Computed values

crystal	space group	functional	unit cell dimension a [Å]	unit-cell parameter b [Å]	c-axis lattice parameter [Å]	mass density [g/cm³]	mean NN distance [Å]	interaxial angle β in the conventional cell [°]
C16H10ZnN4S4	C2, monoclinic	r²SCAN+D3(BJ)	22.61	4.948	7.933	1.793	1.254	109.4